Simulation summary

We ran GGA-PBE on L21 LuCu2In and found that its unit cell volume (Z = 4) is 283.9 Å³. We ran r2SCAN+rVV10 on Se8IBr [P1] and found that its unit cell volume is 293.2 Å³, its number of formula units Z is 1 and its volume per atom is 29.32 Å³. When BaCuP2O7 [P-1] is calculated with r²SCAN, the unit cell volume is 285.3 Å³ and the number of formula units Z is 2. When Ga2NP [P3m1] is calculated with GGA-PBEsol, the unit cell volume is 62.06 Å³, the number of atoms in the cell is 4 and the volume per atom is 15.51 Å³. When Ti2GeN [P6_3/mmc] is calculated with r²SCAN, the unit cell volume is 101.9 Å³, the number of formula units Z is 2 and the volume per atom is 12.74 Å³. We ran r²SCAN on Cd4Al6O12Te [I-43m] and found that its unit cell volume is 723.6 Å³ and its number of atoms in the cell is 46. We ran r²SCAN on CaPdSn2 [Pnma] and found that its unit cell volume is 375.2 Å³, its number of atoms in the cell is 16 and its volume per atom is 23.45 Å³. When Ba3SrNb2O9 [P-3m1] is calculated with BEEF-vdW, the unit cell volume (Z = 1) is 244.2 Å³.